DFT results

Crystal	Space group	Method	Result
Zn<sub>5</sub>CuTi<sub>6</sub>	Cmmm, orthorhombic	r²SCAN	T<sub>N</sub> 278 K; MFA critical temperature T<sub>c</sub> 370 K; T<sub>CW</sub> -132 K; magnon energy bandwidth 426 meV; maximum magnon velocity 69 km s⁻¹
Ni<sub>3</sub>MgY<sub>2</sub>Ge<sub>4</sub>	P-4m2, tetragonal	r²SCAN	mean Bader effective charge Q<sub>B</sub> of Y 1.72 e; mean Bader effective charge Q<sub>B</sub> of Mg 1.57 e; mean Bader effective charge Q<sub>B</sub> of Ni -0.61 e; mean Bader effective charge Q<sub>B</sub> of Ge -0.80 e
Ni<sub>2</sub>Ca<sub>3</sub>Si<sub>7</sub>	Cmmm, orthorhombic	r²SCAN	mean Bader basin volume V<sub>Bader</sub> of Ca 12.4 Å^3; mean Bader basin volume V<sub>Bader</sub> of Ni 15.6 Å^3; mean Bader basin volume V<sub>Bader</sub> of Si 19.3 Å^3
SnHfCa<sub>2</sub>O<sub>6</sub>	P2<sub>1</sub>/c, monoclinic	r2SCAN shifted to the HSE06 gap	long-wavelength refractive index 1.92; ε<sub>inf</sub> 3.70; index of refraction at 589 nm 1.95; double refraction at long wavelengths 0.014; refractive-index anisotropy at 589 nm 0.015; Abbe no. 46